Calculated properties

We ran r²SCAN on Al7BN8 (space group Cm) and found that its Frohlich binding (hole) is 193 meV and its Frohlich binding (electron) is 103 meV.